Calculated properties

CoNbTe₂ (P3m1, no. 156) | r2SCAN+rVV10 | shortest Co–Nb bond length: 2.45 Å | shortest Co–Te bond length: 2.51 Å
YCo₃B₂ (P6/mmm, no. 191), C interstitial | r2SCAN meta-GGA | binding energy of an extra carbon atom to the host lattice: -1.45 eV | partial atomic volume of a single added C atom: 5.5 Å^3 | C-induced change in net cell magnetic moment (one atom added): 0.42 Bohr magnetons
CsK2CoO2 (I4/mmm) | r2SCAN meta-GGA | size of the K NMR quadrupolar coupling CQ: 6.13 MHz | max. NQR freq. (K): 3.07 MHz | principal EFG component Vzz at the Co site: 4.69 ×10²¹ V/m² | EFG asymmetry parameter η at the Co site: 0.00 | size of the Co NMR quadrupolar coupling CQ: 47.6 MHz | max. NQR freq. (Co): 10.2 MHz
non-crystalline Ta₂O₅, Pt-for-Ta substitution, mean over sites | HSE06 hybrid DFT (remark: this method missed its lab check; a learned potential made the glass; often inside a band) | vertical charge transition level above the VBM, charge -1 to -2: 4.85 eV | Ec − E_vert(-1→-2): 0.04 eV
NbMn₂Ga (Fm3̄m, no. 225), spins ferromagnetic | GGA-PBEsol | cell volume per atom: 12.9 Å³ per atom
Ag5Mg3F12 (P-62m) | r2SCAN meta-GGA (remark: without LO-TO splitting) | top zone-centre optical mode: 441 cm^-1
K₂Ag₂ZrSe₄ (C222, no. 21) | r2SCAN+rVV10 shifted to the HSE06 gap | calculated excess of the optical onset over the energy gap: 0.43 eV | photon energy hν at the 10 per micron onset of direct absorption: 3.30 eV | absorption coefficient at 589 nm from direct transitions: 0.00 per μm | maximum theoretical PV efficiency for a 0.5-micrometer-thick absorber (direct absorption only): 6.1 %
LaPd₄Pt₂ (I4/mmm, no. 139) | r2SCAN meta-GGA (remark: metallic, and in good metals electrons carry most of the heat) | B/G: 3.53 | speed of longitudinal sound waves: 4.17 km/s | speed of sound (transverse waves): 1.89 km/s | Debye velocity: 2.13 km/s | TD: 245 K | minimum lattice thermal conductivity κ_min: 0.66 W/m-K
ZrSnO₄ (I4₁/a, no. 88), conduction electrons | r2SCAN + SOC | Seebeck coefficient at 600 K and a carrier concentration of 1e+18 cm⁻³: -501 μV K⁻¹ | Seebeck coefficient at 600 K and a carrier concentration of 1e+19 cm⁻³: -306 μV K⁻¹ | Seebeck coefficient at 600 K and a carrier concentration of 1e+20 cm⁻³: -133 μV K⁻¹ | Seebeck coefficient at 600 K and a carrier concentration of 1e+21 cm⁻³: -76 μV K⁻¹
InTaO₄ (110)/Y₂O₃ (110) interface | r2SCAN+rVV10 with HSE06 band edges | band offset VBM(film) − VBM(substrate): -0.19 eV | band offset CBM(film) − CBM(substrate): -0.50 eV
TiNb4C4 (I4/m), -2% uniaxial strain along [110] | GGA-PBEsol | cell volume per atom: 11.8 Å³ per atom
Ca(H₂PO₂)₂ (C2/c, no. 15) | r2SCAN+rVV10 | phonon contribution to the Helmholtz free energy (T = 50 K): 145 meV per atom | phonon contribution to the Helmholtz free energy (T = 100 K): 143 meV per atom | phonon contribution to the Helmholtz free energy (T = 200 K): 134 meV per atom | phonon contribution to the Helmholtz free energy (T = 298 K): 119 meV per atom | phonon contribution to the Helmholtz free energy (T = 600 K): 50 meV per atom | phonon contribution to the Helmholtz free energy (T = 1000 K): -86 meV per atom